Calculated properties

HSE06 + SOC predicts that holes in Ca₂MgO₃ [P3̄m1, no. 164] has a largest ratio of power factor to scattering time at 300 K with a thermopower of at least 100 μV/K in magnitude of 13 ×10¹⁰ W/(m K² s).

HSE06 + SOC predicts that electrons in beta-Si₃N₄ has a largest ratio of power factor to scattering time at 300 K with a thermopower of at least 100 μV/K in magnitude of 5.7 ×10¹⁰ W/(m K² s).

r2SCAN + SOC gives holes in AgAlSiS4 [I-4] a peak τ-scaled power factor σS²/τ at 300 K of 24 ×10¹⁰ W/(m K² s), a peak τ-scaled power factor σS²/τ at 600 K of 38 ×10¹⁰ W/(m K² s) and a peak τ-scaled power factor σS²/τ at 900 K of 39 ×10¹⁰ W/(m K² s).

r2SCAN + SOC gives holes in SrAg2O4 [I41/a] (remark: The undoped crystal's own electrons and holes change the coefficient by 10 μV/K or more up to 10¹⁹ per cm³ at 900 K, and the second set's often at heavier doping and lower temperature too. Those values hang on the gap, and on giving electrons and holes the same relaxation time. r2SCAN usually makes a gap too narrow. HSE06 gives these bands a gap of 2.47 eV; The holes are so heavy that they may hop rather than move in bands, which the calculation assumes) a peak τ-scaled power factor σS²/τ at 300 K of 19 ×10¹⁰ W/(m K² s), a peak τ-scaled power factor σS²/τ at 600 K of 24 ×10¹⁰ W/(m K² s) and a peak τ-scaled power factor σS²/τ at 900 K of 26 ×10¹⁰ W/(m K² s).

r2SCAN + SOC predicts that holes in Ba₂CaIn₂O₆ [I4/mmm, no. 139] has a largest ratio of power factor to scattering time at 300 K with a thermopower of at least 100 μV/K in magnitude of 6.6 ×10¹⁰ W/(m K² s).

HSE06 + SOC gives electrons in GaSnF₅ [C2/c, no. 15] a peak τ-scaled power factor σS²/τ at 300 K of 7.0 ×10¹⁰ W/(m K² s), a peak τ-scaled power factor σS²/τ at 600 K of 24 ×10¹⁰ W/(m K² s) and a peak τ-scaled power factor σS²/τ at 900 K of 45 ×10¹⁰ W/(m K² s).

HSE06 + SOC predicts that electrons in Li3AlMo2O6(AsO4)2 [P-1] has a peak τ-scaled power factor σS²/τ at 300 K of 8.3 ×10¹⁰ W/(m K² s), a peak τ-scaled power factor σS²/τ at 600 K of 11 ×10¹⁰ W/(m K² s) and a peak τ-scaled power factor σS²/τ at 900 K of 11 ×10¹⁰ W/(m K² s).

r2SCAN + SOC gives electrons in Cd₂SnGeAs₄ [I4̄, no. 82] (remark: The undoped crystal's own electrons and holes change the coefficient by 10 μV/K or more up to 10¹⁸ per cm³ at 600 K and up to 10¹⁸ at 900 K, and the second set's often at heavier doping and lower temperature too. Those values hang on the gap, and on giving electrons and holes the same relaxation time. r2SCAN usually makes a gap too narrow. HSE06 gives these bands a gap of 0.39 eV) a peak τ-scaled power factor σS²/τ at 300 K of 0.43 ×10¹⁰ W/(m K² s), a peak τ-scaled power factor σS²/τ at 600 K of 1.5 ×10¹⁰ W/(m K² s) and a peak τ-scaled power factor σS²/τ at 900 K of 3.5 ×10¹⁰ W/(m K² s).